Simulation summary

When Ba5Ga (P4/mmm) is calculated with MACE-MPA-0 (machine-learned potential), the mean atomic volume is 52.9 A^3/atom.
When CdHgSSe (Ima2) is calculated with Stillinger-Weber (force field), the mean atomic volume is 26.4 A^3/atom.
When Sc4Co2IrCu (R-3m) is calculated with r2SCAN meta-GGA, the mean atomic volume is 16.4 A^3/atom.
We ran r2SCAN meta-GGA on GaTi$_{6}$C (R$\bar{3}$) and found that its mean atomic volume is 15.5 A^3/atom.